DFT results

monoclinic Nb2O12P3 (C2/c) / r²SCAN / saturation magnetization: 0.047 T / spin polarisation at the Fermi level: 100 %
trigonal CrMoW (P3m1) / r²SCAN / saturation magnetization: 0.063 T / spin polarisation at the Fermi level: -17 %